[r2SCAN meta-GGA] Sc4PtSnO in Cmcm: tin electric field gradient (Vzz) = -4.08 ×10²¹ V/m², ηQ(Sn) = 0.16, oxygen electric field gradient (Vzz) = 1.86 ×10²¹ V/m², ηQ(O) = 0.24, modulus of the oxygen nuclear quadrupole coupling e²Qq/h = 1.15 MHz, O NQR frequency ν_NQR (highest line) = 0.342 MHz
[r2SCAN meta-GGA] BaPtSi2 in Pmmn: Fermi-level DOS projected onto Ba 5d orbitals (per eV per Ba atom) = 0.39, Fermi-level DOS projected onto Pt 5d orbitals (per eV per Pt atom) = 0.22, Fermi-level DOS projected onto Si 3p orbitals (per eV per Si atom) = 0.32
[r2SCAN meta-GGA] HfZr3Se6 in C2/m: DOS(EF) (with SOC) = 0.48 per eV per atom
[EAM (force field)] Fe2Ni3Pd in P4/mmm (remark: doubtful: it relaxed to a cell whose proportions differ from the given one's by over 8%): Hill shear modulus = 31.69 GPa, Young's modulus E in the Hill approximation = 88.39 GPa, C11 = 189.9 GPa, C12 = 90.01 GPa, C13 = 139.0 GPa, C33 = 139.8 GPa
[r2SCAN meta-GGA] Zr2Te in Pnma, Zr 3d photoelectron line, reference: zirconium, in space group 194: Fermi-referenced EB = 179.11 eV, core-electron binding energy shift (ΔCEBE) = 0.31 eV, initial-state CLS = 0.38 eV, screening contribution to the core-level shift = -0.07 eV
[r2SCAN with HSE06 band edges] Ba3HfF10 in Cmcm, potassium substitutional on barium, Wyckoff 4c, x = 0, y = 0.11, z = 0.25, in the chemical potential limit that most favors the defect (remark: further charges may be stable): formation energy at the VBM for charge state 0 = 0.26 eV, formation energy at the VBM for charge state -1 = 2.83 eV
[r2SCAN+rVV10 with HSE06 band edges] orthorhombic AlGaN2(110) [wurtzite (10-10)]/trigonal ZrS2(0001) heterojunction: hole barrier from AlGaN2 into ZrS2 = 0.12 eV, electron barrier from ZrS2 into AlGaN2 = 2.84 eV
[r2SCAN+U+rVV10] Co2SnO5 in C2/c, NM calculation: atomic volume = 9.7 Å³ per atom
[N12] Rh5Pt4 in I4/mmm: average DOS within approximately ±0.2 eV of the Fermi level = 1.865 states/eV per atom
[r2SCAN with HSE06 band edges] Mg3TeO6 in R-3, Mg vacancy: number of singly occupied orbitals in the -1 charge state = 1, number of singly occupied orbitals in the -2 charge state = 0.00
[r2SCAN+U] K2Ni2TeO6 in C2/m: potassium electric field gradient (Vzz) = -5.28 ×10²¹ V/m², ηQ(K) = 0.36, modulus of the potassium nuclear quadrupole coupling e²Qq/h = 7.70 MHz, K NQR frequency ν_NQR (highest line) = 3.93 MHz, nickel electric field gradient (Vzz) = 0.92 ×10²¹ V/m², ηQ(Ni) = 0.30
[r2SCAN with HSE06 band edges] γ-Si3N4 in Fd-3m, P on N's site (remark: further charges may be stable): number of singly occupied orbitals in the +4 charge state = 0.00, number of singly occupied orbitals in the +1 charge state = 1, number of singly occupied orbitals in the 0 charge state = 0.00, number of singly occupied orbitals in the -1 charge state = 1, number of singly occupied orbitals in the -2 charge state = 0.00
[DFT (PBEsol)] Na2Pb2S3 in P-1, tin substitutional on lead, substitution level 1/10: ΔE_sub = 0.15 eV
[DFT (PBEsol)] TaPt in R-3m: room-temperature resistivity = 9.2 μΩ-cm
[r2SCAN+rVV10 with HSE06 band edges] orthorhombic Cu2SnTe3(121)/cubic Rb2Se(111) stack (remark: this method failed a lab check: a barrier's change between two metals on one substrate): n-type barrier height = 1.67 eV, p-type barrier height = 0.96 eV
[r2SCAN meta-GGA] YSn3/c-BN(110): specific interfacial energy = 2.91 J/m2
[r2SCAN meta-GGA] Hf2Co2Al in Cmmm: Fermi-level DOS projected onto Hf 5d orbitals (per eV per Hf atom) = 0.53, Fermi-level DOS projected onto Co 3d orbitals (per eV per Co atom) = 0.39, Fermi-level DOS projected onto Al 3p orbitals (per eV per Al atom) = 0.28
[r2SCAN meta-GGA] Mn2Ni2GaAs in P2_1/m: spin-spiral stabilization energy relative to the most stable collinear configuration = 0.0 meV per magnetic atom, spin rotation per unit length along the spiral propagation direction = 0 ° per nm, deviation from collinearity of the nearest mutually rotated spins in the spin spiral = 0.00 °
[HSE06 hybrid DFT] Cu3V(PO4)4 in Pm: calculated min. direct gap = 1.17 eV
[r2SCAN meta-GGA] YAgAu2 in I4/mmm: atomic volume = 20.2 Å³ per atom
[G0W0@r2SCAN, plus r2SCAN's shift by spin-orbit coupling] NbS2Cl2 in C2/m, after r2SCAN+rVV10 structural relaxation: calculated min. direct gap = 2.85 eV
[an estimate of Ce³⁺'s light (r2SCAN+U ΔSCF and a learned potential's force constants, scaled to measurement)] Sr2Mg(BO3)2 in C2/m: est. Ce(III) 5d-to-4f transition energy in emission = 2.82 eV
[r2SCAN+rVV10] Mg2Ga4Ge in I4/mmm: elongation of the equilibrium crystal shape = 1.1, flatness of the Wulff construction = 1, fraction of the Wulff shape covered by the predominant {hkl} family = 42 %, weighted surface energy γ̄ (Wulff shape) = 0.83 J/m2, E_form (5 nm NP) = 0.023 eV atom⁻¹, Wadell sphericity of the Wulff polyhedron = 0.95
[r2SCAN+U] Na3MnRh3O8 in R-3m: energy above the convex hull = 5 meV/atom, crystallographic density Dx = 5.51 g/cc
[r2SCAN shifted to the HSE06 gap+SOC] Cs2US4 in I4/mmm: real part of the refractive index at 589 nm with the electric field perpendicular to c = 2.55, refractive index nc at 589 nm = 2.83
[r2SCAN meta-GGA] Y3Mg3Ir2Pd in P-62m, (10-10) surface, ending in Y over Ir: workfunction = 2.98 eV
[r2SCAN+rVV10] Na2Tl2OBr2 in I4/mmm: atomic volume = 26.0 Å³ per atom
[Boltzmann equation in r2SCAN] kesterite-type Cu2ZnSiTe4, temperature: 300: average lattice thermal conductivity at 300 K from the Boltzmann transport equation with r2SCAN = 7.76 W/m-K, r2SCAN BTE phonon thermal conductivity κph in the direction of poorest heat conduction at 300 K = 7.72 W/m-K, κph anisotropy ratio (max/min, 300 K, r2SCAN-BTE) = 1.01, mean relative phonon linewidth at 300 K (BTE, r2SCAN) = 1.10 %, fraction of the phonon thermal conductivity carried by interband tunneling at 300 K (r2SCAN BTE) = 1.00 %
[r2SCAN meta-GGA] Ti8PdSi2Sb4 in I-42m: Fermi-level DOS projected onto Ti 3d orbitals (per eV per Ti atom) = 1.24, Fermi-level DOS projected onto Pd 4d orbitals (per eV per Pd atom) = 0.26, Fermi-level DOS projected onto Si 3p orbitals (per eV per Si atom) = 0.050, Fermi-level DOS projected onto Sb 5s orbitals (per eV per Sb atom) = 0.008, Fermi-level DOS projected onto Sb 5p orbitals (per eV per Sb atom) = 0.17
[r2SCAN+U] RbFe(SO4)2 in P-3: shear modulus G = 24.2 GPa, Young modulus = 56.3 GPa, negative ratio of transverse to axial strain = 0.16, crystallographic density Dx = 3.24 g/cc, bulk modulus of elasticity = 26.2 GPa, universal elastic anisotropy index = 1.1
[HSE06+D3] PbSiAs2 in I-42d: atomic volume = 23.4 Å³ per atom
[r2SCAN meta-GGA] Cs2KCo(CN)6 in P2_1/c: shear modulus G = 6.0 GPa, Young modulus = 16.0 GPa, negative ratio of transverse to axial strain = 0.35, crystallographic density Dx = 2.52 g/cc, bulk modulus of elasticity = 17.1 GPa, universal elastic anisotropy index = 0.76